DFT results

Within r2SCAN+rVV10, BS (space group P-3m1) is found to have a formation energy per atom of -0.5 eV atom⁻¹.
Within HSE06 hybrid DFT, Mn2HfSnO6 (space group R3) is found to have a theoretical E_g^dir of 3.71 eV and a theoretical band gap with SOC of 3.61 eV.
LaTeF (space group P6_3/mmc) (at 300 K) was studied in r2SCAN meta-GGA, where its cutoff frequency for 50% of the phonon heat transport equals 66 cm^-1 and its cutoff frequency for 90% of the phonon heat transport equals 115 cm^-1.
Hf3P2 (space group Pnma) was studied in r2SCAN meta-GGA, where its N(E_F) equals 0.41 per eV per atom.
P2S7 (space group P-1) was studied in r2SCAN+rVV10 and r2SCAN, where its α_e equals 0.896, its polaronic binding energy of a conduction electron equals 38 meV, its Frohlich coupling strength for holes equals 0.995, its hole-polaron binding energy E_b equals 43 meV, its hole-polaron mass m_pol equals 2.4 m₀ and its mean LO phonon frequency ω_LO equals 43 meV.
the (001) Y6AuAg5 surface (space group P2/m) (22.8 Å film) was studied in r2SCAN meta-GGA, where its near-Fermi-level density of states (DOS, window half-width ≈ 0.2 eV) equals 0.652 states/eV per atom.
Within HSE06 hybrid DFT, α-Al2O3 (space group R-3c) (on the r2SCAN structure) (remark: on the structure from r²SCAN, of the electrons alone, at long wavelengths) is found to have an optical index n of 1.75 and a Δn of 0.00713. As measured, it has a refractive index of 1.768 (sapphire, single crystal, at 587.6 nm) and a size of the birefringence of 0.008 (sapphire, single crystal, at 1053 nm).
Within r2SCAN meta-GGA, Sr2CaGa2 (space group P4/mbm) is found to have an average volume per atom of 33 Å^3/atom.
Sc2ZrTiN4 (space group P2/m) was studied in r2SCAN meta-GGA, where its real permittivity ε′ at 633 nm equals -2.2 and its imaginary part of the dielectric constant at a wavelength of 633 nm equals 2.3.
Within r2SCAN meta-GGA, Nb3W5 (space group Im-3m) is found to have a shear modulus of 103 GPa, an elastic modulus (E) of 273 GPa, a Poisson's ratio of 0.33, a mass density of 15 g/cc, a bulk modulus of 266 GPa and a universal anisotropy index A^U of 0.25.
TiAu3Zn2 (space group P4/mmm) was studied in HSE06 hybrid DFT (remark: doubtful: it includes the strain energy of another functional's geometry), where its formation energy per atom equals -0.3 eV atom⁻¹.
CuMg30NbO32 (space group P4/mmm) was studied in r2SCAN meta-GGA, where its electron effective mass along the c axis equals 3.6 m₀.